Sr2CoH5 in No. 129 | r²SCAN | conventional cell volume (16 atoms): 204.8 Å³ | volume per atom: 12.80 Å³
Zr3S5Se in No. 8 | HSE06+D3(BJ) | cell volume: 392.6 Å³ | number of formula units Z: 2 | volume per atom: 21.81 Å³
Pd2Ni12CuAg in Cmmm | SevenNet-0 (machine-learned potential) | volume of the conventional unit cell: 382.3 Å³ | number of formula units Z: 2 | volume per atom: 11.95 Å³
RhCu2Al3 in P-3m1 | PBEsol | unit-cell volume: 77.91 Å³ | number of atoms in the cell: 6 | volume per atom: 12.98 Å³